formula; space group; method; maximum local magnetic moment [μB]; Js [T]; energy by which FM order is favored over the best competing order [meV per magnetic atom]
Mo2OBr2Cl4; P-1; r2SCAN+rVV10; 0.61; 0.00; -75